formula  space group  case  method  remark  result
Zr10Sn3Bi3  P-62m, no. 189  -  r2SCAN meta-GGA  -  unscreened free-carrier plasma energy ħω_p 2.35 eV; minimum principal-axis bare plasma energy ħω_p,min 1.33 eV; energy of the lowest-lying plasmon 17.01 eV; αs (opaque sample) 48 %; visible light transmission (VLT) through a 10 nm film 25 %; width of the photon-energy range with hyperbolic dispersion 0.00 eV
SrCaAuSb  F-43m  -  r²SCAN+rVV10  -  energy above the hull (EAH) 47 meV atom⁻¹; E_coh 3.71 eV/atom; calculated density 6.63 g/cc; formation energy with SOC -1.001 eV/atom
K4IO5  I4, no. 79  -  r²SCAN shifted to the HSE06 gap  -  calculated blueshift of the absorption onset from the bandgap 0.13 eV; energy at which direct absorption first reaches 10 per micrometre 3.32 eV; direct optical absorption coefficient α at λ = 589 nm 0.00 per μm; photovoltaic efficiency limit of a 0.5 μm film from direct optical transitions 6.6 %
Ta2GeB  P6_3/mmc, no. 194  -  r2SCAN meta-GGA  -  L* 73; CIELAB red-green coordinate a* 4; CIE 1976 b* coordinate -4; CIELAB chroma C* 6
CaIrSi3  I4mm, no. 107  -  r2SCAN meta-GGA  -  a-axis plasma energy 4.2 eV; plasma energy along the c axis 4.9 eV
SrGaAsO  P6_3mc, no. 186  at 600 K  r2SCAN meta-GGA  -  median vg (heat carriers, highest-κ direction) 1.7 km s⁻¹; median τ of heat-carrying phonons along the κ_max direction 5.5 ps
Ag2PbAuCl8  P2/m  -  r²SCAN+rVV10  -  absolute local spin moment on Ag including SOC 0.19 μ_B; net spin moment with SOC 1.04 μB per formula unit
Y4Si2O7S3  I4_1/amd, no. 141  S-site N (N(S)), site 16f at 0.35 0 0  r²SCAN with HSE06 band edges  -  emission bandwidth at 300 K for electron capture by a center of charge 0 0.57 eV
Pb3SnTe4  Pm-3m, no. 221  electron transport  r²SCAN + spin-orbit coupling  The undoped crystal's own electrons and holes change the coefficient by 10 μV/K or more up to 10¹⁹ per cm³ at 300 K, up to 10¹⁹ at 600 K and up to 10²⁰ at 900 K, and the second set's often at heavier doping and lower temperature too. Those values hang on the overlap, and on giving electrons and holes the same relaxation time. r2SCAN can close a real gap. HSE06 gives these bands no gap  Seebeck coefficient (1e+18 cm⁻³ doping, 300 K) -5 μV/K; Seebeck coefficient (1e+19 cm⁻³ doping, 300 K) -56 μV/K; Seebeck coefficient (1e+20 cm⁻³ doping, 300 K) -55 μV/K
monoclinic HfO2  -  interstitial Cu atom (Cu(i)), in the growth that favours it most  r²SCAN with HSE06 band edges  further charges may be stable  formation energy at the VBM for charge state +3 -3.40 eV; formation energy at the VBM for charge state +2 -2.49 eV; formation energy at the VBM for charge state +1 -0.20 eV; formation energy at the VBM for charge state 0 4.60 eV; formation energy at the VBM for charge state -1 9.14 eV
Tl2CdGeSe4  I-42m  (001) surface, 6.7 Å film  sX-LDA  -  surface electron affinity (EA) 5.56 eV
Np2I8Br  P1, no. 1  -  r²SCAN+rVV10  -  electric field gradient Vzz at Br 21.6 ×10²¹ V/m²; quadrupole asymmetry parameter for bromine 0.23; Br quadrupolar coupling magnitude 161 MHz; max. NQR freq. (Br) 81.2 MHz
Zr2S3Se  Pm  -  r²SCAN+rVV10  -  hole effective mass (harmonic mean over directions) 0.742 m0
CdZn2S3  P3m1, no. 156  +2.4% biaxial strain in the (11-20) plane  DFT (PBEsol)  -  minimum optical phonon frequency ω_min at the Γ point (imaginary modes negative) 51.37 1/cm; average lattice thermal conductivity at 300 K 10.08 W m-1 K-1; lattice thermal conductivity perpendicular to the c axis at 300 K 10.36 W m-1 K-1; κL,c(300 K) 9.513 W m-1 K-1; Tr(κL)/3 at 300 K with zero isotopic mass variance 10.54 W m-1 K-1
K2CuTe2  C2/m, no. 12  -  r²SCAN+rVV10  -  unscreened free-carrier plasma energy ħω_p 2.24 eV; minimum principal-axis bare plasma energy ħω_p,min 0.18 eV; energy of the lowest-lying plasmon 1.83 eV; width of the transparent region above the plasmon frequency 1.38 eV; αs (opaque sample) 64 %; visible light transmission (VLT) through a 10 nm film 97 %
ZnSeO4  Cmcm, no. 63  -  r2SCAN meta-GGA  -  rms vibrational amplitude of zinc along a single axis at T = 0 K 0.046 Å; rms vibrational amplitude of selenium along a single axis at T = 0 K 0.035 Å; rms vibrational amplitude of oxygen along a single axis at T = 0 K 0.059 Å
Zn4AsNI2  I-4  -  r²SCAN + spin-orbit coupling  -  spin-orbit-induced spin splitting in the valence band 0.00 meV; CB spin splitting 0.00 meV
ScAl7N8  Cm, no. 8  native Al interstitial (Al(i))  HSE06 hybrid DFT  -  (+/0) thermodynamic transition level above the valence band edge 4.35 eV; (+/0) thermodynamic transition level below the conduction band edge 1.03 eV
LaRhZn4  F-43m, no. 216  -  r2SCAN meta-GGA  -  electric field gradient Vzz at La 0.00 ×10²¹ V/m²; electric field gradient Vzz at Rh 0.00 ×10²¹ V/m²; electric field gradient Vzz at Zn -1.33 ×10²¹ V/m²; quadrupole asymmetry parameter for zinc 0.00; Zn quadrupolar coupling magnitude 3.93 MHz; max. NQR freq. (Zn) 1.18 MHz
Sc14ZrAl  Amm2, no. 38  -  r2SCAN meta-GGA  -  DOS(EF) 0.97 per eV per atom
Cs2Li2GeS4  P-1, no. 2  -  r²SCAN+rVV10 shifted to the HSE06 gap  -  energy at which direct absorption first reaches 1 per micrometre 3.86 eV; calculated blueshift of the absorption onset from the bandgap 0.19 eV; energy at which direct absorption first reaches 10 per micrometre 4.31 eV; direct optical absorption coefficient α at λ = 589 nm 0.00 per μm; photovoltaic efficiency limit of a 0.5 μm film from direct optical transitions 0.3 %
Zn2GeSe4  I-42m, no. 121  -  r²SCAN, for one domain at 0 K  -  abs(d33) 0.0 pC/N
RbCuAsCl6  C2  -  r²SCAN+U+rVV10  -  mean Bader charge on rubidium atoms 0.89 e; mean Bader charge on copper atoms 1.06 e; mean Bader charge on arsenic atoms 1.39 e; mean Bader charge on chlorine atoms -0.55 e
B0.969Fe0.031As  F-43m  random alloy  r2SCAN meta-GGA  -  ΔE_mix 32.0 meV atom⁻¹; regular-solution interaction parameter 2.113 eV per shared site; net spin moment ms 0.02 Bohr magnetons per atom; calculated density 5.23 g/cc; volume in excess of the Vegard's law prediction -0.3 %